Computed values

Tl2PbMnCl6 (P-1) was studied in r²SCAN+U+rVV10 shifted to the HSE06 gap, where its direct absorption onset at α = 1 μm⁻¹ equals 4.29 eV, its computed optical absorption onset relative to Eg equals 0.20 eV, its direct absorption onset at α = 10 μm⁻¹ equals 4.75 eV, its coefficient of direct absorption for 589 nm light equals 0.00 per μm and its maximum theoretical PV efficiency for a 0.5-micrometer-thick absorber (direct absorption only) equals 0.0 %. Within r²SCAN+rVV10 shifted to the HSE06 gap, monoclinic Cl6InNa5 (C2/m, monoclinic) is found to have a direct absorption onset at α = 1 μm⁻¹ of 4.25 eV, a computed optical absorption onset relative to Eg of 0.02 eV, a direct absorption onset at α = 10 μm⁻¹ of 4.62 eV, a coefficient of direct absorption for 589 nm light of 0.00 per μm and a maximum theoretical PV efficiency for a 0.5-micrometer-thick absorber (direct absorption only) of 0.0 %. Within r²SCAN+rVV10 shifted to the HSE06 gap, rhombohedral CsNdS2 (R-3m, rhombohedral) (remark: 4f levels left out) is found to have a direct absorption onset at α = 1 μm⁻¹ of 3.43 eV, a computed optical absorption onset relative to Eg of 0.43 eV, a direct absorption onset at α = 10 μm⁻¹ of 3.59 eV, a coefficient of direct absorption for 589 nm light of 0.00 per μm and a maximum theoretical PV efficiency for a 0.5-micrometer-thick absorber (direct absorption only) of 1.3 %. monoclinic CuHO5STl (P2_1/m, monoclinic) was studied in r²SCAN+rVV10 shifted to the HSE06 gap, where its direct absorption onset at α = 1 μm⁻¹ equals 4.10 eV, its computed optical absorption onset relative to Eg equals 0.21 eV, its direct absorption onset at α = 10 μm⁻¹ equals 4.97 eV, its coefficient of direct absorption for 589 nm light equals 0.00 per μm and its maximum theoretical PV efficiency for a 0.5-micrometer-thick absorber (direct absorption only) equals 0.0 %. triclinic C23H22O5 (P1, triclinic) was studied in r²SCAN+rVV10 shifted to the HSE06 gap, where its direct absorption onset at α = 1 μm⁻¹ equals 3.42 eV, its computed optical absorption onset relative to Eg equals 0.00 eV, its direct absorption onset at α = 10 μm⁻¹ equals 3.46 eV, its coefficient of direct absorption for 589 nm light equals 0.00 per μm and its maximum theoretical PV efficiency for a 0.5-micrometer-thick absorber (direct absorption only) equals 1.6 %. Sr4MgFe2O6S2 (P-4m2) was studied in r²SCAN shifted to the HSE06 gap, where its direct absorption onset at α = 1 μm⁻¹ equals 3.77 eV, its computed optical absorption onset relative to Eg equals 0.11 eV, its direct absorption onset at α = 10 μm⁻¹ equals 3.86 eV, its coefficient of direct absorption for 589 nm light equals 0.00 per μm and its maximum theoretical PV efficiency for a 0.5-micrometer-thick absorber (direct absorption only) equals 0.4 %. Within r²SCAN shifted to the HSE06 gap, monoclinic F7Fr3Th (Cm, monoclinic) is found to have a direct absorption onset at α = 1 μm⁻¹ of 7.73 eV, a computed optical absorption onset relative to Eg of 0.45 eV, a direct absorption onset at α = 10 μm⁻¹ of 8.95 eV, a coefficient of direct absorption for 589 nm light of 0.00 per μm and a maximum theoretical PV efficiency for a 0.5-micrometer-thick absorber (direct absorption only) of 0.0 %. monoclinic BiK3S6Y2 (C2/m, monoclinic) was studied in r²SCAN+rVV10 shifted to the HSE06 gap, where its direct absorption onset at α = 1 μm⁻¹ equals 3.89 eV, its computed optical absorption onset relative to Eg equals 0.32 eV, its direct absorption onset at α = 10 μm⁻¹ equals 4.07 eV, its coefficient of direct absorption for 589 nm light equals 0.00 per μm and its maximum theoretical PV efficiency for a 0.5-micrometer-thick absorber (direct absorption only) equals 0.1 %. monoclinic C3H5NO3 (P2_1/c, monoclinic) was studied in r²SCAN+rVV10 shifted to the HSE06 gap, where its direct absorption onset at α = 1 μm⁻¹ equals 6.38 eV, its computed optical absorption onset relative to Eg equals 0.07 eV, its direct absorption onset at α = 10 μm⁻¹ equals 6.63 eV, its coefficient of direct absorption for 589 nm light equals 0.00 per μm and its maximum theoretical PV efficiency for a 0.5-micrometer-thick absorber (direct absorption only) equals 0.0 %. Within r²SCAN+rVV10 shifted to the HSE06 gap, monoclinic I4SnSr (C2/m, monoclinic) is found to have a direct absorption onset at α = 1 μm⁻¹ of 3.03 eV, a computed optical absorption onset relative to Eg of 0.19 eV, a direct absorption onset at α = 10 μm⁻¹ of 3.52 eV, a coefficient of direct absorption for 589 nm light of 0.00 per μm and a maximum theoretical PV efficiency for a 0.5-micrometer-thick absorber (direct absorption only) of 4.1 %. Within r²SCAN+U shifted to the HSE06 gap, monoclinic CoCuO8S2 (P2_1/c, monoclinic) is found to have a direct absorption onset at α = 1 μm⁻¹ of 3.28 eV, a computed optical absorption onset relative to Eg of 0.06 eV, a direct absorption onset at α = 10 μm⁻¹ of 3.56 eV, a coefficient of direct absorption for 589 nm light of 0.00 per μm and a maximum theoretical PV efficiency for a 0.5-micrometer-thick absorber (direct absorption only) of 2.4 %. Within r²SCAN shifted to the HSE06 gap + spin-orbit coupling, orthorhombic FrH2I (Pmmn, orthorhombic) is found to have a direct absorption onset at α = 1 μm⁻¹ of 5.11 eV, a computed optical absorption onset relative to Eg of 0.05 eV, a direct absorption onset at α = 10 μm⁻¹ of 5.34 eV, a coefficient of direct absorption for 589 nm light of 0.00 per μm and a maximum theoretical PV efficiency for a 0.5-micrometer-thick absorber (direct absorption only) of 0.0 %. Within r²SCAN+rVV10 shifted to the HSE06 gap, monoclinic C14H10Cl3NO4 (C2, monoclinic) is found to have a direct absorption onset at α = 1 μm⁻¹ of 4.18 eV, a computed optical absorption onset relative to Eg of 0.02 eV, a direct absorption onset at α = 10 μm⁻¹ of 4.25 eV, a coefficient of direct absorption for 589 nm light of 0.00 per μm and a maximum theoretical PV efficiency for a 0.5-micrometer-thick absorber (direct absorption only) of 0.0 %. trigonal CaCl6Pd (P-31c, trigonal) was studied in r²SCAN+rVV10 shifted to the HSE06 gap, where its direct absorption onset at α = 1 μm⁻¹ equals 2.91 eV, its computed optical absorption onset relative to Eg equals 0.13 eV, its direct absorption onset at α = 10 μm⁻¹ equals 3.01 eV, its coefficient of direct absorption for 589 nm light equals 0.00 per μm and its maximum theoretical PV efficiency for a 0.5-micrometer-thick absorber (direct absorption only) equals 5.5 %. Within r²SCAN shifted to the HSE06 gap, Ba(N3)Cl (P21/m) is found to have a direct absorption onset at α = 1 μm⁻¹ of 5.55 eV, a computed optical absorption onset relative to Eg of 0.18 eV, a direct absorption onset at α = 10 μm⁻¹ of 5.79 eV, a coefficient of direct absorption for 589 nm light of 0.00 per μm and a maximum theoretical PV efficiency for a 0.5-micrometer-thick absorber (direct absorption only) of 0.0 %. Within r²SCAN shifted to the HSE06 gap, BaP2TeO8 (R32) is found to have a direct absorption onset at α = 1 μm⁻¹ of 4.51 eV, a computed optical absorption onset relative to Eg of 0.12 eV, a direct absorption onset at α = 10 μm⁻¹ of 4.51 eV, a coefficient of direct absorption for 589 nm light of 0.00 per μm and a maximum theoretical PV efficiency for a 0.5-micrometer-thick absorber (direct absorption only) of 0.0 %. Within r²SCAN shifted to the HSE06 gap, SrCa2ZnO4 (Cmcm) is found to have a direct absorption onset at α = 1 μm⁻¹ of 4.66 eV, a computed optical absorption onset relative to Eg of 0.03 eV, a direct absorption onset at α = 10 μm⁻¹ of 5.58 eV, a coefficient of direct absorption for 589 nm light of 0.00 per μm and a maximum theoretical PV efficiency for a 0.5-micrometer-thick absorber (direct absorption only) of 0.0 %. Within r²SCAN shifted to the HSE06 gap, tetragonal CaCu2F8 (I422, tetragonal) is found to have a direct absorption onset at α = 1 μm⁻¹ of 4.06 eV, a computed optical absorption onset relative to Eg of 0.21 eV, a direct absorption onset at α = 10 μm⁻¹ of 4.18 eV, a coefficient of direct absorption for 589 nm light of 0.00 per μm and a maximum theoretical PV efficiency for a 0.5-micrometer-thick absorber (direct absorption only) of 0.0 %. Within r²SCAN shifted to the HSE06 gap, tetragonal Ba3Br2Gd2O5 (I4/mmm, tetragonal) is found to have a direct absorption onset at α = 1 μm⁻¹ of 5.62 eV, a computed optical absorption onset relative to Eg of 0.77 eV, a direct absorption onset at α = 10 μm⁻¹ of 6.03 eV, a coefficient of direct absorption for 589 nm light of 0.00 per μm and a maximum theoretical PV efficiency for a 0.5-micrometer-thick absorber (direct absorption only) of 0.0 %. Within r²SCAN+U shifted to the HSE06 gap, KCr(PO4)F (Pna21) is found to have a direct absorption onset at α = 1 μm⁻¹ of 4.75 eV, a computed optical absorption onset relative to Eg of 0.28 eV, a direct absorption onset at α = 10 μm⁻¹ of 6.39 eV, a coefficient of direct absorption for 589 nm light of 0.00 per μm and a maximum theoretical PV efficiency for a 0.5-micrometer-thick absorber (direct absorption only) of 0.0 %. monoclinic K2MnO7P2 (P2_1/c, monoclinic) was studied in r²SCAN+U shifted to the HSE06 gap, where its direct absorption onset at α = 1 μm⁻¹ equals 6.71 eV, its computed optical absorption onset relative to Eg equals 0.93 eV, its direct absorption onset at α = 10 μm⁻¹ equals 7.89 eV, its coefficient of direct absorption for 589 nm light equals 0.00 per μm and its maximum theoretical PV efficiency for a 0.5-micrometer-thick absorber (direct absorption only) equals 0.0 %. Within r²SCAN+U shifted to the HSE06 gap, monoclinic VPO4·H2O (C2/c, monoclinic) is found to have a direct absorption onset at α = 1 μm⁻¹ of 3.49 eV, a computed optical absorption onset relative to Eg of 0.14 eV, a direct absorption onset at α = 10 μm⁻¹ of 5.02 eV, a coefficient of direct absorption for 589 nm light of 0.00 per μm and a maximum theoretical PV efficiency for a 0.5-micrometer-thick absorber (direct absorption only) of 1.3 %. Within r²SCAN+rVV10 shifted to the HSE06 gap, C2H5O5P (P212121) is found to have a direct absorption onset at α = 1 μm⁻¹ of 7.29 eV, a computed optical absorption onset relative to Eg of 0.04 eV, a direct absorption onset at α = 10 μm⁻¹ of 7.99 eV, a coefficient of direct absorption for 589 nm light of 0.00 per μm and a maximum theoretical PV efficiency for a 0.5-micrometer-thick absorber (direct absorption only) of 0.0 %. MnTi3O8 (P63mc) was studied in r²SCAN+U shifted to the HSE06 gap, where its direct absorption onset at α = 1 μm⁻¹ equals 3.57 eV, its computed optical absorption onset relative to Eg equals 0.00 eV, its direct absorption onset at α = 10 μm⁻¹ equals 3.84 eV, its coefficient of direct absorption for 589 nm light equals 0.00 per μm and its maximum theoretical PV efficiency for a 0.5-micrometer-thick absorber (direct absorption only) equals 1.0 %. Within r²SCAN shifted to the HSE06 gap, trigonal F6K2Se (P-3m1, trigonal) is found to have a direct absorption onset at α = 1 μm⁻¹ of 5.73 eV, a computed optical absorption onset relative to Eg of 0.48 eV, a direct absorption onset at α = 10 μm⁻¹ of 5.74 eV, a coefficient of direct absorption for 589 nm light of 0.00 per μm and a maximum theoretical PV efficiency for a 0.5-micrometer-thick absorber (direct absorption only) of 0.0 %. Within r²SCAN+rVV10 shifted to the HSE06 gap, monoclinic C16H12CuN8 (C2/c, monoclinic) is found to have a direct absorption onset at α = 1 μm⁻¹ of 4.42 eV, a computed optical absorption onset relative to Eg of 0.49 eV, a direct absorption onset at α = 10 μm⁻¹ of 4.52 eV, a coefficient of direct absorption for 589 nm light of 0.00 per μm and a maximum theoretical PV efficiency for a 0.5-micrometer-thick absorber (direct absorption only) of 0.0 %. trigonal cesium bismuth bromide (Cs3Bi2Br9) (P-3m1, trigonal) was studied in r²SCAN+rVV10 shifted to the HSE06 gap, where its direct absorption onset at α = 1 μm⁻¹ equals 3.19 eV, its computed optical absorption onset relative to Eg equals 0.07 eV, its direct absorption onset at α = 10 μm⁻¹ equals 3.51 eV, its coefficient of direct absorption for 589 nm light equals 0.00 per μm and its maximum theoretical PV efficiency for a 0.5-micrometer-thick absorber (direct absorption only) equals 2.7 %. Within r²SCAN shifted to the HSE06 gap, Y3WO6(BO3) (P63) is found to have a direct absorption onset at α = 1 μm⁻¹ of 5.13 eV, a computed optical absorption onset relative to Eg of 0.23 eV, a direct absorption onset at α = 10 μm⁻¹ of 5.48 eV, a coefficient of direct absorption for 589 nm light of 0.00 per μm and a maximum theoretical PV efficiency for a 0.5-micrometer-thick absorber (direct absorption only) of 0.0 %. monoclinic As2Cl6O2 (P2_1/c, monoclinic) was studied in r²SCAN+rVV10 shifted to the HSE06 gap, where its direct absorption onset at α = 1 μm⁻¹ equals 4.23 eV, its computed optical absorption onset relative to Eg equals 0.15 eV, its direct absorption onset at α = 10 μm⁻¹ equals 4.42 eV, its coefficient of direct absorption for 589 nm light equals 0.00 per μm and its maximum theoretical PV efficiency for a 0.5-micrometer-thick absorber (direct absorption only) equals 0.0 %. C7H8OS2 (Pca21) was studied in r²SCAN+rVV10 shifted to the HSE06 gap, where its direct absorption onset at α = 1 μm⁻¹ equals 3.63 eV, its computed optical absorption onset relative to Eg equals 0.00 eV, its direct absorption onset at α = 10 μm⁻¹ equals 3.73 eV, its coefficient of direct absorption for 589 nm light equals 0.00 per μm and its maximum theoretical PV efficiency for a 0.5-micrometer-thick absorber (direct absorption only) equals 0.8 %. perovskite cerium scandate was studied in r²SCAN+U shifted to the HSE06 gap, where its direct absorption onset at α = 1 μm⁻¹ equals 3.63 eV, its computed optical absorption onset relative to Eg equals 0.02 eV, its direct absorption onset at α = 10 μm⁻¹ equals 6.41 eV, its coefficient of direct absorption for 589 nm light equals 0.00 per μm and its maximum theoretical PV efficiency for a 0.5-micrometer-thick absorber (direct absorption only) equals 0.6 %. trigonal MnO6PbTe (P312, trigonal) was studied in r²SCAN+U shifted to the HSE06 gap, where its direct absorption onset at α = 1 μm⁻¹ equals 3.09 eV, its computed optical absorption onset relative to Eg equals 0.53 eV, its direct absorption onset at α = 10 μm⁻¹ equals 3.28 eV, its coefficient of direct absorption for 589 nm light equals 0.00 per μm and its maximum theoretical PV efficiency for a 0.5-micrometer-thick absorber (direct absorption only) equals 3.1 %.